Calculated properties

formula, space group, functional, CIE L*, color coordinate a*, colour coordinate b*, CIELAB chroma C*
tetragonal Cu3MgSr2Sb4, P-4m2, r2SCAN, 69, -3, -7, 8